- CrNaTe2 [P-3m1]: DFT-LDA (remark: other calculations of this phase find no net moment) net magnetisation 3.0 μB per formula unit